Computed values

KNaP3 (No. 69) was studied in r²SCAN+rVV10, where its cell volume V (40 atoms) equals 959.6 Å³ and its volume per atom equals 23.99 Å³.
CdNbF6 (No. 225) was studied in PBEsol, where its cell volume V (Z = 4) equals 589.5 Å³ and its volume per atom equals 18.42 Å³.
Within r2SCAN, Ba3Te2O9 (No. 167) is found to have a cell volume V (hexagonal axes) of 1284 Å³ and a number of atoms in the cell of 84.
Within MACE-MPA-0 (machine-learned potential), TiIrRh (P2/c) is found to have a cell volume V of 351.1 Å³, a number of atoms in the cell of 24 and a volume per atom of 14.63 Å³.
Within PBEsol, fluorite-type PtAl2 (No. 225) is found to have a cell volume V of 205.0 Å³ and a number of formula units Z of 4.
KBiZrS4 (No. 51) was studied in r²SCAN+rVV10, where its cell volume V (Z = 2) equals 400.4 Å³.
Within MACE-MPA-0 (machine-learned potential), MgZn4S4Se (No. 160) is found to have a cell volume V (hexagonal axes) of 645.6 Å³, a number of formula units Z of 3 and a volume per atom of 21.52 Å³.
VReAs (P4/nmm) was studied in PET-MAD-S 1.6 (machine-learned potential), where its cell volume V equals 92.47 Å³ and its number of formula units Z equals 2.
Within Stillinger-Weber (force field), ZnTe (No. 216) is found to have a cell volume V (8 atoms) of 227.1 Å³ and a volume per atom of 28.39 Å³.
Within HSE06, BaPtSb2 (P2/m) is found to have a cell volume V (Z = 1) of 117.8 Å³.
Hf3CO2 (No. 71) was studied in PBEsol, where its cell volume V (Z = 2) equals 141.7 Å³ and its volume per atom equals 11.81 Å³.
A15 V3Si (Pm-3n) was studied in LDA, where its cell volume V (Z = 2) equals 97.90 Å³.
Within PET-OMAD-S (machine-learned potential), PbSb2O6 (P-31m) is found to have a cell volume V of 132.7 Å³ and a number of formula units Z of 1.
LiAu2I3 (No. 12) was studied in r²SCAN+rVV10, where its cell volume V equals 785.8 Å³ and its number of atoms in the cell equals 24.
Ge2N2O (Cmc21) was studied in MACE-MPA-0 (machine-learned potential), where its cell volume V equals 283.1 Å³, its number of formula units Z equals 4 and its volume per atom equals 14.16 Å³.
Within r2SCAN, Pb2SiS4 (No. 11) is found to have a cell volume V (Z = 2) of 349.1 Å³.
NbZn2 (No. 139) was studied in LDA, where its cell volume V equals 84.48 Å³ and its number of formula units Z equals 2.
Mg2Ag2Bi (No. 127) was studied in r2SCAN, where its cell volume V (10 atoms) equals 211.5 Å³ and its volume per atom equals 21.15 Å³.
Within r²SCAN+D3(BJ), Al2Te2BrI (No. 1) is found to have a cell volume V of 215.4 Å³ and a number of formula units Z of 1.
Ta3Ti3CN2 (No. 156) was studied in HSE06, where its cell volume V (9 atoms) equals 115.8 Å³.
Ag5Li (No. 47) was studied in GAM (remark: doubtful: it relaxed to a cell whose proportions differ from the given one's by over 8%), where its cell volume V (Z = 1) equals 114.5 Å³.
Within HSE06, ZrPd3 (No. 139) is found to have a cell volume V (Z = 2) of 128.3 Å³ and a volume per atom of 16.04 Å³.
NaTl2CuCl5 (No. 15) was studied in r2SCAN, where its cell volume V (Z = 4) equals 964.1 Å³ and its volume per atom equals 26.78 Å³.
Zr5InB8Sb (No. 156) was studied in r²SCAN+rVV10, where its cell volume V (15 atoms) equals 193.2 Å³.
CsCr2F6 (P-1) was studied in r²SCAN+U, where its cell volume V (Z = 2) equals 288.5 Å³.
EuCd2Sb2 (No. 164) was studied in r²SCAN+rVV10, where its cell volume V equals 146.3 Å³, its number of formula units Z equals 1 and its volume per atom equals 29.27 Å³.
Within PBEsol, CoPt2Ni3GeSi5 (No. 25) is found to have a cell volume V (Z = 1) of 151.1 Å³.
Within r2SCAN, Sc2Hf2ZrGe3 (No. 63) is found to have a cell volume V of 615.0 Å³ and a number of formula units Z of 4.
Within r²SCAN+U, Pb2Fe5O9 (No. 8) is found to have a cell volume V (Z = 2) of 458.2 Å³.
Within r2SCAN, Y2VAsO8 (I-4m2) is found to have a cell volume V (Z = 2) of 318.0 Å³ and a volume per atom of 13.25 Å³.
Within r2SCAN, Mg2BiN (No. 194) is found to have a cell volume V (Z = 2) of 140.6 Å³ and a volume per atom of 17.58 Å³.
Within rev-vdW-DF2, TaPtSe4 (P2/m) is found to have a cell volume V of 135.4 Å³, a number of atoms in the cell of 6 and a volume per atom of 22.56 Å³.